At the r²SCAN level, hexagonal YGaO3 (P6_3cm) shows a r2SCAN Boltzmann-transport lattice thermal conductivity κ_l along the best-conducting direction at 300 K of 14.72 W m⁻¹ K⁻¹. According to r²SCAN+rVV10, MgIn2Te4 (I-4) has a r2SCAN Boltzmann-transport lattice thermal conductivity κ_l along the best-conducting direction at 300 K of 3.17 W m⁻¹ K⁻¹. According to r²SCAN, Mg8ZnN6 (P6_3/mcm) has a r2SCAN Boltzmann-transport lattice thermal conductivity κ_l along the best-conducting direction at 300 K of 8.38 W m⁻¹ K⁻¹ and a fraction of bulk lattice thermal conductivity retained at a grain size of 50 nm at 300 K (r2SCAN) of 57.9 %. According to r²SCAN, Al4GeSiAs4 (R3m) (temperature: 300) has a r2SCAN Boltzmann-transport lattice thermal conductivity κ_l along the best-conducting direction at 300 K of 83.78 W m⁻¹ K⁻¹, an isotope-pure κ_ph at T = 300 K, averaged over directions (BTE, r2SCAN) of 81.30 W m⁻¹ K⁻¹, a four-phonon scattering rate of heat-carrying phonons normalized to their total rate at 300 K (Boltzmann equation, r2SCAN functional) of 16.7 %, a Λ_50 at 300 K (phonon BTE, r2SCAN) of 354.3 nm, a κ_L along a at 300 K (BTE, r2SCAN) of 83.78 W m⁻¹ K⁻¹ and a phonon thermal conductivity along b at 300 K from r²SCAN Boltzmann transport calculations of 83.78 W m⁻¹ K⁻¹. According to r²SCAN+rVV10, MgZn3Sb4 (Pc) (temperature: 300) has a r2SCAN Boltzmann-transport lattice thermal conductivity κ_l along the best-conducting direction at 300 K of 1.73 W m⁻¹ K⁻¹, an isotope-pure κ_ph at T = 300 K, averaged over directions (BTE, r2SCAN) of 1.61 W m⁻¹ K⁻¹, a four-phonon scattering rate of heat-carrying phonons normalized to their total rate at 300 K (Boltzmann equation, r2SCAN functional) of 9.1 %, a Λ_50 at 300 K (phonon BTE, r2SCAN) of 69.2 nm, a κ_L along a at 300 K (BTE, r2SCAN) of 1.57 W m⁻¹ K⁻¹ and a phonon thermal conductivity along b at 300 K from r²SCAN Boltzmann transport calculations of 1.52 W m⁻¹ K⁻¹. At the r²SCAN+rVV10 level, ZnIn2SnN4 (Pmn2_1) (temperature: 300, grain: 20) shows a r2SCAN Boltzmann-transport lattice thermal conductivity κ_l along the best-conducting direction at 300 K of 50.20 W m⁻¹ K⁻¹, an isotope-pure κ_ph at T = 300 K, averaged over directions (BTE, r2SCAN) of 52.29 W m⁻¹ K⁻¹, a four-phonon scattering rate of heat-carrying phonons normalized to their total rate at 300 K (Boltzmann equation, r2SCAN functional) of 6.0 %, a Λ_50 at 300 K (phonon BTE, r2SCAN) of 223.0 nm, a κ_L along a at 300 K (BTE, r2SCAN) of 46.10 W m⁻¹ K⁻¹ and a phonon thermal conductivity along b at 300 K from r²SCAN Boltzmann transport calculations of 47.82 W m⁻¹ K⁻¹. At the r²SCAN level, Mg4Se3S (R3m) shows a r2SCAN Boltzmann-transport lattice thermal conductivity κ_l along the best-conducting direction at 300 K of 19.14 W m⁻¹ K⁻¹. According to r²SCAN, NaMgBrCl2 (Pnma) (temperature: 300) has a r2SCAN Boltzmann-transport lattice thermal conductivity κ_l along the best-conducting direction at 300 K of 1.37 W m⁻¹ K⁻¹, an isotope-pure κ_ph at T = 300 K, averaged over directions (BTE, r2SCAN) of 1.31 W m⁻¹ K⁻¹, a four-phonon scattering rate of heat-carrying phonons normalized to their total rate at 300 K (Boltzmann equation, r2SCAN functional) of 12.0 %, a Λ_50 at 300 K (phonon BTE, r2SCAN) of 9.7 nm, a κ_L along a at 300 K (BTE, r2SCAN) of 1.37 W m⁻¹ K⁻¹ and a phonon thermal conductivity along b at 300 K from r²SCAN Boltzmann transport calculations of 1.30 W m⁻¹ K⁻¹.